Computed values

DFT-LDA run on Sn₃STe₅ (P3m1) finished: unit-cell volume (9 atoms) = 248.0 Å³